DFT results

- In2 Mg2 S4 Se1 [P3̄m1]: r²SCAN+rVV10 magnetic moment 0.00 μB/formula unit
- C1 Pb1 Zr2 [P6₃/mmc]: r²SCAN+rVV10 magnetic moment 0.00 μB/formula unit
- Co1 F9 Fe1 Sr2 [P2₁]: PBE+U (remark: another spin order may be lower) magnetic moment 2.00 μB/formula unit
- Cu3Au-type Pd₃Sn: PBE magnetic moment 0.00 μB/formula unit
- K4 O12 W3 Zn1 [P1̄]: r2SCAN magnetic moment 0.00 μB/formula unit
- Cr1 O6 V4 [P1]: HSE06 magnetic moment 0.00 μB/formula unit
- As1 In1 S1 [P2₁/m]: r²SCAN+rVV10 magnetic moment 0.00 μB/formula unit
- O9 Sn3 W2 [C2]: r²SCANh magnetic moment 0.00 μB/formula unit
- Mo9Ge [P-4m2]: r2SCAN magnetic moment 0.00 μB/formula unit
- Cu2 Mg1 Ti1 [P4/mmm]: WC magnetic moment 0.40 μB/formula unit
- NiAs-type CrSb: PBE (remark: other calculations of this phase find no net moment) magnetic moment 2.63 μB/formula unit
- Cu3 Ga1 Mn3 O8 [C2/m]: r2SCAN (remark: another spin order may be lower) magnetic moment 2.79 μB/formula unit